Q: What does DFT (r2SCAN) give for rhombohedral Mg2InPaO6 (R3, #146)?
A: The hull distance is 58 meV per atom, the cohesive energy (E_coh) is 5.87 eV/atom, the density is 6.68 g/cc and the energy of formation including the spin-orbit interaction is -2.958 eV/atom.

Q: What does DFT (r2SCAN) give for hexagonal TmPt2B (P6_222, #180)?
A: The electric field gradient V_zz at B is 1.11 ×10²¹ V/m², the absolute value of the nuclear quadrupole coupling constant of boron is 1.09 MHz and the highest-frequency B NQR line is 0.549 MHz.

Task: estimate the DFT (r2SCAN) result for orthorhombic Ti3Ir2Zn2 (Cmmm, #65).
Answer: Ti 3d partial density of states at the Fermi level per eV per Ti atom 1.04, Ir 5d partial density of states at the Fermi level per eV per Ir atom 0.31 and Zn 3d partial density of states at the Fermi level per eV per Zn atom 0.014

Task: estimate the r2SCAN+rVV10 result for Pm-3m YPt3(100) on P3121 Te(10-10) (remark: this method failed a lab check: work of separation).
Answer: ideal work of separation (W_sep) 2.35 J/m2